DFT results

According to DFT (r2SCAN), the (103) facet of Pd2AuH2 (I4/mmm, No. 139) (remark: on (103), nearest to Au and Pd) has a dissociative chemisorption energy of H2 with fragments on neighbouring sites at the r²SCAN level of 0.25 eV.

At the DFT (r2SCAN) level, the (110) facet of MgPtTe (F-43m, No. 216) (remark: on (110), next to Pt) shows a dissociative chemisorption energy of H2 with fragments on neighbouring sites at the r²SCAN level of -0.70 eV.